Calculated properties

compound	symmetry	theory	result
NbSbO4	Pna21	r²SCAN	mean vibrational wavenumber of the Nb sublattice 251 cm^-1; mean vibrational wavenumber of the Sb sublattice 150 cm^-1; mean vibrational wavenumber of the O sublattice 417 cm^-1
trigonal Rb2Al2Sb2O7	P-3m1, trigonal	r²SCAN	mean vibrational wavenumber of the Rb sublattice 86 cm^-1; mean vibrational wavenumber of the Al sublattice 481 cm^-1; mean vibrational wavenumber of the Sb sublattice 167 cm^-1; mean vibrational wavenumber of the O sublattice 441 cm^-1